{"formula": "TiAl3(112) on a Bi2GeTe4(0001) substrate", "xc": "r2SCAN+rVV10", "shortest film–substrate distance [Å]": 2.76}
{"formula": "rhombohedral PuTb3Cs3S8", "sg": "R-3m, No. 166", "xc": "r2SCAN+rVV10", "heat of formation [eV per atom]": -2.1}
{"formula": "orthorhombic bismuth orthoniobate", "sg": "Cmc21, No. 36", "xc": "WC", "remark": "doubtful: it includes the strain energy of another functional's geometry", "heat of formation [eV per atom]": -2.2}
{"formula": "SrCa4Cu2N4", "sg": "P4/ncc", "xc": "r²SCAN", "cell volume per atom [A^3/atom]": 18}
{"formula": "cubic MoKRb2F6", "sg": "Fm-3m, No. 225", "xc": "HSE06", "largest sphere-integrated Mo moment magnitude [μB]": 1.73}
{"formula": "Be3Cd3SeTe5", "sg": "P3m1", "xc": "r²SCAN", "cell volume per atom [A^3/atom]": 28}
{"formula": "monoclinic K4(H2P2O7)2·H2O", "sg": "C2/c, No. 15", "case": "oxygen monovacancy, atomic position 4e: 0, 0.5, 0.25", "xc": "r2SCAN with HSE06 band edges", "remark": "further charges may be stable", "(2+/0) transition level above the valence band [eV]": 2.54, "(2+/0) transition level below the conduction band [eV]": 4.58}
{"formula": "monoclinic AuBiO2", "sg": "C2/c, No. 15", "xc": "Meep, on r2SCAN with the gap of HSE06", "wire-grid polarizer extinction ratio at 248 nm [dB]": 32.5, "248 nm transmittance as a wire-grid polarizer [%]": 43}
{"formula": "Ta3W", "sg": "Fm-3m", "case": "on the lattice of V3W", "xc": "LDA", "electronic density of states near the Fermi level (within about 0.2 eV) [states/eV per atom]": 0.703, "average vF [10⁵ m/s]": 8.466}
{"formula": "(1 0 1)-oriented tetragonal Hg2GeSiP4 surface", "sg": "I-4, No. 82", "xc": "r²SCAN", "remark": "may be polar", "surface energy σ [J m-2]": 0.7}
{"formula": "monoclinic ZnGd2O4", "sg": "C2/m, No. 12", "case": "neutral oxygen monovacancy, 4i, frac. coords. 0.3 0 0.93, μ_O at the O-rich limit", "xc": "r²SCAN", "formation energy of the unrelaxed defect [eV]": 5.35, "net moment change [μB]": 0.0}
{"formula": "HfTi5N4", "sg": "C2/m", "xc": "r²SCAN", "optical dielectric constant (real part, 633 nm)": -2.6, "imaginary part of the dielectric constant at a wavelength of 633 nm": 19}